First-principles data

formula, symmetry, method, result
helvite (Mn4Be3Si3O12S), -, HSE06, magnitude of the largest Mn magnetic moment within atomic spheres 4.12 Bohr magnetons
ScThI6, P-31m, HSE06, magnitude of the largest Sc magnetic moment within atomic spheres 0.48 Bohr magnetons
CoPd2F9, C2, HSE06, magnitude of the largest Co magnetic moment within atomic spheres 2.65 Bohr magnetons; magnitude of the largest Pd magnetic moment within atomic spheres 0.34 Bohr magnetons
Tl2AgMnBr6, R-3, HSE06, magnitude of the largest Mn magnetic moment within atomic spheres 4.28 Bohr magnetons; magnitude of the largest Ag magnetic moment within atomic spheres 0.15 Bohr magnetons
NH4PdCl3, P-4m2, HSE06, magnitude of the largest Pd magnetic moment within atomic spheres 1.00 Bohr magnetons
CsLu2F8, Cmmm, HSE06, magnitude of the largest F magnetic moment within atomic spheres 0.47 Bohr magnetons
UNaK2Cl6, P2_1/c, HSE06, magnitude of the largest U magnetic moment within atomic spheres 2.72 Bohr magnetons
CsFeCrCl6, C2, HSE06, magnitude of the largest Fe magnetic moment within atomic spheres 3.61 Bohr magnetons; magnitude of the largest Cr magnetic moment within atomic spheres 2.77 Bohr magnetons